{"formula": "WMoSe4", "sg": "Pmma", "xc": "PBE+D3(BJ)", "unit cell volume [Å³]": 237.7, "number of formula units Z": 2}
{"formula": "Zr6AuBi2", "sg": "P-62m", "xc": "r2SCAN", "cell volume V (Z = 1) [Å³]": 207.8}
{"formula": "KCuCl2", "sg": "I-42d", "xc": "PBEsol", "unit cell volume (16 atoms) [Å³]": 373.6, "volume per atom [Å³]": 23.35}
{"formula": "Cu2HgGeSe2Te2", "sg": "Fmm2", "xc": "PBEsol", "unit-cell volume [Å³]": 812.5, "number of atoms in the cell": 32, "volume per atom [Å³]": 25.39}
{"formula": "CaLaFeCrO6", "sg": "Pc", "xc": "r²SCAN+U", "unit cell volume (Z = 2) [Å³]": 227.6, "volume per atom [Å³]": 11.38}
{"formula": "brookite TiO2", "sg": "Pbca", "xc": "rigid-ion Morse (force field)", "cell volume V [Å³]": 259.5, "number of atoms in the cell": 24}
{"formula": "TiNi5Cu10", "sg": "Cmmm", "xc": "PBEsol", "volume of the conventional unit cell [Å³]": 360.3, "number of formula units Z": 2}
{"formula": "Tl3SbO4", "sg": "P6_3", "xc": "r2SCAN", "conventional cell volume (16 atoms) [Å³]": 390.6, "volume per atom [Å³]": 24.41}
{"formula": "BiGaO3", "sg": "Cm", "xc": "PBEsol", "cell volume (10 atoms) [Å³]": 129.0}
{"formula": "Hf4SiGe3", "sg": "Pm", "xc": "r2SCAN", "volume of the unit cell [Å³]": 142.6, "number of atoms in the cell": 8}
{"formula": "Cs4Si2AsP3", "sg": "Cm", "xc": "PBEsol", "unit cell volume [Å³]": 653.4, "number of atoms in the cell": 20, "volume per atom [Å³]": 32.67}
{"formula": "zinc-blende ZnS", "sg": "F-43m", "xc": "r2SCAN", "unit cell volume [Å³]": 155.3, "number of formula units Z": 4, "volume per atom [Å³]": 19.41}
{"formula": "NaAcPb2S4", "sg": "F222", "xc": "r2SCAN", "unit cell volume [Å³]": 856.7, "number of atoms in the cell": 32, "volume per atom [Å³]": 26.77}
{"formula": "Al2SeS", "sg": "P2/m", "xc": "HSE06+D3", "volume of the conventional unit cell (8 atoms) [Å³]": 190.6}
{"formula": "zinc-blende AlAs", "sg": "F-43m", "xc": "PBE", "cell volume [Å³]": 188.4, "number of atoms in the cell": 8, "volume per atom [Å³]": 23.55}
{"formula": "ScS4", "sg": "P4/mcc", "xc": "WC", "volume of the conventional unit cell (Z = 2) [Å³]": 192.1}